Simulation summary

[r²SCAN+rVV10] film of Fe (100) on TiC (100): work of separation = 3.14 J m⁻², minimum interfacial distance = 2.01 Å, contact potential = -0.58 eV
[r²SCAN+rVV10] I4/m Ga2Te5(100) on P-3m1 CaMg2Sb2(0001): work of separation = 0.346 J m⁻², minimum interfacial distance = 2.89 Å, interface dipole potential step ΔV = 0.539 eV